DFT results

Calculations on Sb2S2Se (space group R3m) with r2SCAN+rVV10 yield a formation energy of -0.30 eV per atom.
Calculations on Ni substituting for Si in CdI2-type SiS2 (space group P-3m1) (1 in 9) with PBEsol+DMFT yield a largest screened d-shell local moment in the paramagnetic phase of 0.031 Bohr magnetons and a maximum short-time (τ = 0) d-shell moment of 1.029 Bohr magnetons.
With HSE06, we obtain for monoclinic Ca2LaPaBi4 (space group P2/m) a calculated minimum vertical gap between the valence and conduction bands of 0.44 eV and a calculated Eg (with SOC) of 0.00 eV.
With HSE06, we obtain for the complex formed by Hf-site Ba and Hf-site Ta in monoclinic HfO2 (space group P21/c) (remark: the host may rearrange around Ba_Hf–Ta_Hf(+1)) a metastable (+1/0) level relative to the valence band maximum of 1.44 eV and a metastable (+1/0) level's depth below the conduction band minimum of 4.24 eV.
With r2SCAN+rVV10 with HSE06 band edges, we obtain for triclinic HfZrO4(001) [baddeleyite (001)] on top of bixbyite Lu2O3(100) a valence band lineup (film measured from the substrate) of -0.42 eV and a conduction band lineup (film measured from the substrate) of -0.77 eV.
Calculations on monoclinic RbK2CuF8 (space group P2/m) with r2SCAN yield an abs(CQ) for K of 1.97 MHz, a maximum potassium nuclear quadrupole resonance (NQR) frequency of 0.988 MHz, a Cu-site Vzz of -14.9 ×10²¹ V/m², an asymmetry parameter of the electric field gradient at Cu of 0.08, an abs(CQ) for Cu of 79.2 MHz and a maximum copper nuclear quadrupole resonance (NQR) frequency of 39.6 MHz.
Calculations on monoclinic C7HClKNO4 (space group P21/c) with r2SCAN+rVV10 yield a N 2p PDOS per atom integrated over occupied states of 3.6, a DOS-weighted average of E − E_VBM over occupied N 2p states of -3.45 eV, a H 1s PDOS per atom integrated over occupied states of 0.3, a DOS-weighted average of E − E_VBM over occupied H 1s states of -8.71 eV, a Cl 3p PDOS per atom integrated over occupied states of 5.0 and a DOS-weighted average of E − E_VBM over occupied Cl 3p states of -3.35 eV.
Calculations on orthorhombic LaNi10Si2 (space group Immm) with r2SCAN yield a La 5d PDOS per atom integrated over occupied states of 2.6, a band center ε_5d − EF of occupied La states of -3.17 eV, a La 4f PDOS per atom integrated over occupied states of 0.3, a band center ε_4f − EF of occupied La states of -1.97 eV, a Ni 3d PDOS per atom integrated over occupied states of 8.9 and a band center ε_3d − EF of occupied Ni states of -1.97 eV.